Computed values

rhombohedral BaMg$_2$Zn$_2$Ge$_2$ (space group R-3m) by r2SCAN -> C$_{11}$ 84.3 GPa, C$_{12}$ 40.7 GPa, C$_{13}$ 23.6 GPa, C$_{33}$ 99.1 GPa, C$_{44}$ 36.7 GPa, C$_{14}$ 14.1 GPa
monoclinic BaCaGeO$_4$ (space group P2$_1$/m) by r2SCAN -> C$_{46}$ -5.8 GPa
monoclinic Ca$_3$Ga$_2$Si$_4$ (space group C2/m) by r2SCAN -> C$_{11}$ 104 GPa, C$_{12}$ 41.3 GPa, C$_{13}$ 33.1 GPa, C$_{22}$ 141 GPa, C$_{23}$ 48.5 GPa, C$_{33}$ 122 GPa
hexagonal Zr$_3$CuAu$_2$Al$_3$ (space group P-62m) by r2SCAN -> C$_{11}$ 222 GPa, C$_{12}$ 88.0 GPa, C$_{13}$ 113 GPa, C$_{33}$ 192 GPa, C$_{44}$ 99.0 GPa
orthorhombic Y$_3$CuN (space group Cmcm) by r2SCAN -> C$_{44}$ 22.4 GPa, C$_{55}$ 54.6 GPa, C$_{66}$ 31.8 GPa
tetragonal Co$_2$NiRh (space group I-4m2) by r2SCAN -> C$_{11}$ 286 GPa, C$_{12}$ 189 GPa, C$_{13}$ 183 GPa, C$_{33}$ 300 GPa, C$_{44}$ 146 GPa, C$_{66}$ 125 GPa
C5H5CuN6O (space group P21/c) by r²SCAN+rVV10 -> C$_{46}$ -1.9 GPa
orthorhombic Ba$_2$MnO$_4$ (space group Pnma) by r²SCAN+U -> C$_{11}$ 157 GPa, C$_{12}$ 45.7 GPa, C$_{13}$ 57.1 GPa, C$_{22}$ 122 GPa, C$_{23}$ 49.3 GPa, C$_{33}$ 80.5 GPa